According to PET-OMat-S+D3(BJ) (machine-learned potential), ZrSn2S4Se2 (Cm) has a unit cell volume of 418.4 Å³, a number of atoms in the cell of 18 and a volume per atom of 23.25 Å³. According to r²SCAN, OsBa2KO6 (P2_1/c) has a unit cell volume of 324.8 Å³, a number of atoms in the cell of 20 and a volume per atom of 16.24 Å³. According to LDA, 2H-tungsten disulphide has a unit cell volume of 102.7 Å³ and a number of formula units Z of 2. At the PBEsol level, GeTiO4 (F-43m) shows a unit cell volume (24 atoms) of 543.3 Å³. At the PET-OMat-S (machine-learned potential) level, RhLiS2 (P-3m1) shows a unit cell volume (4 atoms) of 63.56 Å³. According to r²SCAN, CSi3 (P-4m2) has a unit cell volume of 58.80 Å³, a number of atoms in the cell of 4 and a volume per atom of 14.70 Å³. At the MEAM (force field) level, D03 Fe3Cr shows a unit cell volume of 188.7 Å³ and a number of formula units Z of 4. According to PBEsol, MgZrGa2 (P4/mmm) has a unit cell volume (Z = 1) of 70.00 Å³ and a volume per atom of 17.50 Å³. According to LAK, In2BP3 (I-4m2) has a unit cell volume (12 atoms) of 253.6 Å³. At the PET-OMat-S (machine-learned potential) level, regular Heusler GaCoFe2 shows a unit cell volume (16 atoms) of 190.9 Å³ and a volume per atom of 11.93 Å³. According to PBEsol, TaAg3S3Se (R3m) has a unit cell volume (hexagonal axes) of 645.1 Å³, a number of atoms in the cell of 24 and a volume per atom of 26.88 Å³. At the HSE06 level, Mo2Nb3RbO14 (P-3m1) shows a unit cell volume of 367.6 Å³, a number of atoms in the cell of 20 and a volume per atom of 18.38 Å³. At the r²SCAN level, Pd2Mg2TeSeO12 (C2) shows a unit cell volume of 391.5 Å³ and a number of atoms in the cell of 36. At the r²SCAN level, Pt6La2Si (P-3m1) shows a unit cell volume of 168.8 Å³ and a number of formula units Z of 1. At the HSE06 level, Mo5Sc (Cmmm) shows a unit cell volume of 192.2 Å³ and a number of atoms in the cell of 12. At the r²SCAN level, MnMgN2 (I-42d) shows a unit cell volume (Z = 4) of 184.6 Å³ and a volume per atom of 11.54 Å³. According to PBEsol, NiV (I4_1/amd) has a unit cell volume of 93.26 Å³ and a number of formula units Z of 4. At the r²SCAN level, CuNi4Y (Cmmm) shows a unit cell volume (12 atoms) of 161.3 Å³. At the PBEsol level, BaSc2Zr (P-6m2) shows a unit cell volume of 111.6 Å³ and a number of atoms in the cell of 4. At the r²SCAN level, WMo2Cr (P4mm) shows a unit cell volume (4 atoms) of 58.76 Å³. According to MACE-MPA-0 (machine-learned potential), Al2Zn3Ge3N8 (Pm) has a unit cell volume (16 atoms) of 196.6 Å³. At the LDA level, Cu2AlSn (P-6m2) shows a unit cell volume of 64.53 Å³ and a number of formula units Z of 1. At the PBEsol level, PdGeSe (Pca2_1) shows a unit cell volume (Z = 4) of 218.9 Å³ and a volume per atom of 18.24 Å³. According to BKS (force field), stishovite (SiO2) (P42/mnm) has a unit cell volume (Z = 2) of 45.75 Å³ and a volume per atom of 7.625 Å³.